First-principles data

Calculations on Ta4Ni2N (No. 227) with DFT (r2SCAN) (remark: metallic, and in good metals electrons carry most of the heat) yield a B/G ratio of 2.06, a vl of 5.38 km s⁻¹, a transverse sound velocity of 2.92 km s⁻¹, a mean acoustic wave velocity of 3.26 km s⁻¹, a TD of 406 K and a κ_min of 1.1 W m⁻¹ K⁻¹.
Calculations on DyNiAl2 (No. 63) with DFT (r2SCAN) yield a Dy 5d partial density of states at the Fermi level per eV per Dy atom of 0.62, a Ni 3d partial density of states at the Fermi level per eV per Ni atom of 0.25 and an Al 3p partial density of states at the Fermi level per eV per Al atom of 0.27.
Calculations on AgAlCr4S8 (No. 216) with r2SCAN shifted to the HSE06 gap yield a direct contribution to the absorption coefficient at 589 nm of 0.00 per μm and a η_max of an ideal 0.5 μm thick solar cell (direct transitions only) of 14.3 %.
Calculations on Im-3m Ta(110) on P-4m2 AlGaAs2(100) [zincblende (110)] with r2SCAN+rVV10 with HSE06 band edges (remark: this method failed a lab check: a barrier's change between two metals on one substrate) yield an electron barrier height of 0.53 eV and a hole barrier height of 1.22 eV.